Calculated properties

## Co7Ga3 (C2/m)
DFT-r2SCAN results
magnetic moment: 10.03 μB per formula unit

## MnAuSb (F-43m, #216)
LAK results
remark: other calculations of this phase find no net moment
magnetic moment: 4.93 μB per formula unit

## Be₂CON₂ (Pmn2₁, #31)
r²SCAN+rVV10 results
magnetic moment: 0.00 μB per formula unit

## perovskite KVF₃
r²SCAN+U results
magnetic moment: 0.00 μB per formula unit

## Mn₃In₂I₈ (C2/m, #12)
r²SCAN+U+rVV10 results
magnetic moment: 0.00 μB per formula unit

## Ca₂ScSi₂ (P4/mbm, #127)
DFT-r2SCAN results
remark: the magnetic order is undecided
magnetic moment: 0.00 μB per formula unit

## Sr₂CuO₃ (Immm, #71)
r²SCAN+rVV10 results
magnetic moment: 0.00 μB per formula unit

## La₂Ni₂I (Cmcm, #63)
r²SCAN+rVV10 results
magnetic moment: 0.00 μB per formula unit